Calculated properties

r2SCAN+U run on MnSn2O6 in P42/mnm finished: volume of the conventional unit cell = 200.5 Å³, number of formula units Z = 2
rVV10 run on rutile SnO2 in P42/mnm finished: volume of the conventional unit cell (Z = 2) = 76.48 Å³
r2SCAN run on Li2Ge in Cmcm finished: volume of the conventional unit cell = 182.8 Å³, number of atoms in the cell = 12, volume per atom = 15.23 Å³
r2SCAN run on wurtzite CdS in P63mc finished: volume of the conventional unit cell = 101.6 Å³, number of atoms in the cell = 4